Computed values

## VMn4Mo5 (space group P4/mmm)
HSE06 hybrid DFT results
unit cell volume: 132.2 Å³
number of formula units Z: 1

## GaAl2Sb3 (space group Cc)
r2SCAN+rVV10 results
unit cell volume (Z = 4): 694.8 Å³
volume per atom: 28.95 Å³

## Mg2HgZnS4 (space group P3m1)
DFT-LDA results
volume of the unit cell (8 atoms): 174.2 Å³

## Ni2CuSn (space group F-43m)
WC results
volume of the unit cell: 206.1 Å³
number of formula units Z: 4
volume per atom: 12.88 Å³

## SnHgS2 (space group P-3m1)
GGA-PBEsol results
volume of the unit cell: 100.6 Å³
number of atoms in the cell: 4
volume per atom: 25.14 Å³

## CaZnAl (space group P-62m)
PET-MAD-S 1.6 (machine-learned potential) results
cell volume: 189.2 Å³
number of formula units Z: 3

## KZnP (space group P-6m2)
PET-OMat-S (machine-learned potential) results
volume of the conventional unit cell: 75.39 Å³
number of atoms in the cell: 3
volume per atom: 25.13 Å³

## KSn2Se4 (space group Cm)
r2SCAN+rVV10 results
volume of the conventional unit cell (28 atoms): 908.0 Å³

## CuGeAsTe (space group C2/m)
r2SCAN meta-GGA results
unit-cell volume (144 atoms): 3534 Å³
volume per atom: 24.54 Å³

## BaCuSe2 (space group P4/nmm)
r2SCAN+rVV10 results
cell volume (8 atoms): 200.8 Å³

## GeSi4C5 (space group R3m)
GGA-PBE results
volume of the conventional unit cell (hexagonal axes): 325.0 Å³
number of formula units Z: 3
volume per atom: 10.83 Å³

## Y2SeSTe (space group Imm2)
GGA-PBEsol results
unit-cell volume: 299.8 Å³
number of formula units Z: 2

## Bi2CoFeO6 (space group R3)
r2SCAN meta-GGA results
unit cell volume (hexagonal axes, 30 atoms): 351.3 Å³

## WOF3 (space group Cmcm)
optB88-vdW results
conventional cell volume: 253.9 Å³
number of formula units Z: 4
volume per atom: 12.70 Å³

## claudetite I (arsenic(III) oxide)
PBE+D3(BJ) results
unit cell volume: 312.6 Å³
number of atoms in the cell: 20
volume per atom: 15.63 Å³

## CoPd3Ni4 (space group P4/mmm)
r2SCAN meta-GGA results
unit cell volume: 98.96 Å³
number of formula units Z: 1

## LaYNi3 (space group Cmcm)
r2SCAN meta-GGA results
unit-cell volume: 388.8 Å³
number of atoms in the cell: 20

## WNi4Al3 (space group I4/mmm)
r2SCAN meta-GGA results
cell volume V (Z = 2): 197.1 Å³
volume per atom: 12.32 Å³

## Au3Ge2Bi2 (space group C2/m)
r2SCAN+rVV10 results
unit cell volume (14 atoms): 339.6 Å³

## PBr2Cl11 (space group C2)
r2SCAN+D3 results
unit-cell volume (Z = 2): 868.8 Å³
volume per atom: 31.03 Å³

## CsHS3 (space group P21)
r2SCAN+SOC results
unit-cell volume: 281.5 Å³
number of atoms in the cell: 10
volume per atom: 28.15 Å³

## Zn2SnPbSb4 (space group I-4)
N12 results
unit cell volume (Z = 2): 513.3 Å³

## Co2Rh3Pt3 (space group Pmmm)
r2SCAN meta-GGA results
volume of the unit cell (Z = 1): 111.0 Å³

## MnCdTe2 (space group R3m)
GGA-PBEsol results
remark: not the ground state
unit-cell volume (hexagonal axes, 12 atoms): 387.1 Å³
volume per atom: 32.26 Å³